Calculations on a La-on-Sr substitution (La_{Sr}) in orthorhombic O₃SnSr [Cmcm, #63] with HSE06 yield a (+/0) thermodynamic transition level above the valence band edge of 4.09 eV and a (+/0) thermodynamic transition level below the conduction band edge of 0.03 eV. Calculations on the Si-S pair (Si_{B}–S_{N}) in cubic BN [F-43m, #216] with PBE0 yield a (2+/+) thermodynamic transition level above the valence band edge of 4.62 eV and a (+/0) thermodynamic transition level above the valence band edge of 5.05 eV. Calculations on Ca2Au2Ga3Al [Cm] with SevenNet-0 (machine-learned potential) yield an enthalpy of formation of -0.60 eV per atom. With r2SCAN, we obtain for NiSi2 on Si(111), with segregated Mo a specific interfacial energy of 0.42 J m⁻².